{"compound": "Sr2Cu2CoO2Se2", "space_group": "I4/mmm, no. 139", "method": "DFT (r2SCAN)", "electric field gradient (EFG) Vzz at oxygen nuclei [×10²¹ V/m²]": 5.99, "quadrupole asymmetry parameter for oxygen": 0.06, "abs(CQ) for O [MHz]": 3.71, "max. NQR freq. (O) [MHz]": 1.11, "electric field gradient (EFG) Vzz at selenium nuclei [×10²¹ V/m²]": 5.29, "quadrupole asymmetry parameter for selenium": 0.00}
{"compound": "RbNbCl6", "space_group": "C2/c", "method": "r2SCAN+rVV10", "ΔE_hull [meV per atom]": 0.0, "cohesive energy of the solid [eV per atom]": 3.76, "volumetric mass density [g/cm³]": 3.05}
{"compound": "MnCo4Cd2In", "space_group": "Pmmm, no. 47", "system": "on the lattice of MnCo4Al2In", "method": "DFT (r2SCAN)", "remark": "doubtful", "lowest zone-center optical phonon frequency (negative if imaginary) [cm-1]": 67.15}
{"compound": "La4Si2O7S3", "space_group": "I41/amd, no. 141", "system": "S_Si", "method": "r2SCAN with HSE06 band edges", "remark": "further charges may be stable", "(0/2+) CTL above the VBM [eV]": 1.47, "(0/2+) CTL below the CBM [eV]": 2.28}